{"formula": "Sc₂Mg", "sg": "I4/mmm, tetragonal", "xc": "DFT-r2SCAN", "volume of the conventional unit cell [Å³]": 144.6, "number of formula units Z": 2, "volume per atom [Å³]": 24.10}
{"formula": "rock-salt LaP", "sg": "Fm-3m", "xc": "HSEsol", "unit cell volume [Å³]": 217.1, "number of formula units Z": 4}
{"formula": "LaPS", "sg": "Pnma", "xc": "DFT-HSE06", "unit cell volume [Å³]": 550.2, "number of formula units Z": 8}
{"formula": "YMnCuP₂", "sg": "I4̄m2, tetragonal", "xc": "SCAN+rVV10", "remark": "not the ground state; doubtful: it relaxed to a cell whose proportions differ from the given one's by over 8%", "cell volume [Å³]": 155.8, "number of atoms in the cell": 10}
{"formula": "WReS₄", "sg": "Pmmn, orthorhombic", "xc": "vdW-DF3-opt2", "cell volume (12 atoms) [Å³]": 211.4}
{"formula": "Zr₂IrRh₃", "sg": "R3̄m, rhombohedral", "xc": "DFT-PBEsol", "cell volume V (hexagonal axes, 18 atoms) [Å³]": 292.0}
{"formula": "AlSnAsO₆", "sg": "P312, trigonal", "xc": "DFT-r2SCAN", "unit cell volume [Å³]": 88.47, "number of atoms in the cell": 9, "volume per atom [Å³]": 9.830}
{"formula": "Ca₂BiScGe₂O₉", "sg": "P2₁/c, monoclinic", "xc": "DFT-r2SCAN", "volume of the unit cell (60 atoms) [Å³]": 841.8}